Calculated properties

La3Nb2N6 (space group I4/mmm) by r2SCAN → plasma frequency ωp 2.81 eV, rms Fermi velocity ⟨v_F²⟩^(1/2) 5.25 ×10⁵ m/s, ρ·λ 36.7 ×10⁻¹⁶ Ω m², min. plasma freq. 0.47 eV, maximum plasma frequency 3.42 eV, best-axis ρλ 25.0 ×10⁻¹⁶ Ω m²
Y2Mg3Au9 (space group C222) by r2SCAN → plasma frequency ωp 4.44 eV, rms Fermi velocity ⟨v_F²⟩^(1/2) 6.18 ×10⁵ m/s, ρ·λ 17.3 ×10⁻¹⁶ Ω m², min. plasma freq. 4.20 eV, maximum plasma frequency 4.69 eV, best-axis ρλ 15.9 ×10⁻¹⁶ Ω m²